First-principles data

orthorhombic CPtZr3 [Cmcm]
functional: r²SCAN
reflectance (450 nm): 41 %
reflectance (550 nm): 53 %
reflectance (633 nm): 55 %
reflectance (650 nm): 56 %

monoclinic Mg8Ni2Rh [C2/m]
functional: r²SCAN
reflectance (450 nm): 65 %
reflectance (550 nm): 56 %
reflectance (633 nm): 56 %
reflectance (650 nm): 57 %

hexagonal AuBiC2Zr4 [P-6m2]
functional: r²SCAN
reflectance (450 nm): 41 %
reflectance (550 nm): 52 %
reflectance (633 nm): 52 %
reflectance (650 nm): 51 %

TlBa5I4 [I4/m]
functional: r²SCAN+rVV10
reflectance (450 nm): 19 %
reflectance (550 nm): 28 %
reflectance (633 nm): 30 %
reflectance (650 nm): 31 %

tetragonal AlGa2YZn [I-4m2]
functional: r²SCAN
reflectance (450 nm): 58 %
reflectance (550 nm): 56 %
reflectance (633 nm): 56 %
reflectance (650 nm): 57 %

orthorhombic B4RhYb [Pbam]
functional: r²SCAN
reflectance (450 nm): 41 %
reflectance (550 nm): 47 %
reflectance (633 nm): 46 %
reflectance (650 nm): 46 %

tetragonal Cu2Si2Th [I4/mmm]
functional: r²SCAN
reflectance (450 nm): 53 %
reflectance (550 nm): 51 %
reflectance (633 nm): 49 %
reflectance (650 nm): 49 %

hexagonal CaGa3La5 [P6_3/mcm]
functional: r²SCAN
reflectance (450 nm): 61 %
reflectance (550 nm): 60 %
reflectance (633 nm): 61 %
reflectance (650 nm): 61 %

WAlGe [I4mm]
functional: r²SCAN
reflectance (450 nm): 45 %
reflectance (550 nm): 39 %
reflectance (633 nm): 39 %
reflectance (650 nm): 41 %

Sc3IrO [Cmcm]
functional: r²SCAN
reflectance (450 nm): 35 %
reflectance (550 nm): 45 %
reflectance (633 nm): 48 %
reflectance (650 nm): 49 %

monoclinic BaBiPt2Sb [P2_1/m]
functional: r²SCAN+rVV10
reflectance (450 nm): 37 %
reflectance (550 nm): 44 %
reflectance (633 nm): 52 %
reflectance (650 nm): 53 %

cubic CuPdPtTi [F-43m]
functional: r²SCAN
reflectance (450 nm): 59 %
reflectance (550 nm): 49 %
reflectance (633 nm): 53 %
reflectance (650 nm): 52 %